First-principles data

Formula & Space group & System & Functional & Result \\
\hline
Nb3SbS6 & P6_3/mcm & - & r²SCAN+rVV10 & average volume per atom 19.9 Å³ per atom \\
FeHfGe & P4/nmm & - & HSE06 & N(E) within ~0.2 eV of EF 0.465 states/eV per atom \\
Na2BeGeO4 & P21/c & - & r2SCAN & Ge quadrupolar coupling constant CQ (absolute value) 23.1 MHz; highest nuclear quadrupole resonance frequency of germanium 3.79 MHz \\
SmCsGeS4 & P2_12_12_1 & - & r²SCAN+rVV10 and r²SCAN & maximum squared thickness-shear coupling factor 0.1 %; thin-film piezo coefficient e31f (max.) 0.04 C/m2; maximum piezoelectric energy-harvesting figure of merit (FOM) 0.03 GPa \\
RbSbO2 & C2/c & - & r2SCAN & C11 47.0 GPa; C12 18.1 GPa; C13 31.3 GPa; C22 21.4 GPa; C23 21.2 GPa; C33 95.0 GPa \\
Cr3MnCu2O8 & R-3m & - & r²SCAN+U & abs. cross section per particle volume (small sphere in water, 400–700 nm) 7.6 μm²/μm³; abs. cross section per particle volume (small sphere in water, 700–1350 nm) 5.6 μm²/μm³ \\
SnPbS2 & P2_1/m & temperature: 600, bands: hse06, carriers: holes, doping: 19 & AMSET without the carriers' screening of phonons (r²SCAN's bands fitted to HSE06's, with spin-orbit coupling) & p-type Seebeck coefficient S (10¹⁹ cm⁻³, 600 K, AMSET) 342 μV/K \\
BaSc2S4 & Pnma & electrons & r²SCAN + SOC & maximum PF/τ at 300 K 4.1 ×10¹⁰ W/(m K² s); maximum PF/τ at 600 K 10 ×10¹⁰ W/(m K² s); maximum PF/τ at 900 K 17 ×10¹⁰ W/(m K² s) \\